First-principles data

Sn$_{7}$PbZn$_{16}$Si$_{8}$P$_{32}$ (space group P$\bar{4}$) was studied in r2SCAN, without spin-orbit coupling, averaged at 300 K, over all directions, where its mean hole effective mass m$_{h}$* equals 0.45 m₀. Within r2SCAN+rVV10, without spin-orbit coupling, averaged at 300 K, over all directions, AlGeTe$_{3}$ (space group R$\bar{3}$) is found to have a mean hole effective mass m$_{h}$* of 0.45 m₀.